First-principles data

rubidium mercury tin telluride Rb2HgSnTe4 (I-42m) by r2SCAN + SOC (remark: The undoped crystal's own electrons and holes change the coefficient by 10 μV/K or more up to 10¹⁸ per cm³ at 600 K and up to 10¹⁹ at 900 K, and the second set's often at heavier doping and lower temperature too. Those values, of which some even have their sign reversed, hang on the gap, and on giving electrons and holes the same relaxation time. r2SCAN usually makes a gap too narrow. HSE06 gives these bands a gap of 1.00 eV) → Seebeck coefficient S of the undoped material at room temperature -580 μV/K, Seebeck coefficient S of the undoped material at 600 K -315 μV/K, Seebeck coefficient S of the undoped material at 900 K -230 μV/K
Ruddlesden-Popper Ba4Zr3S10 (I4/mmm) by HSE06 + SOC → Seebeck coefficient S of the undoped material at 600 K -759 μV/K, Seebeck coefficient S of the undoped material at 900 K -506 μV/K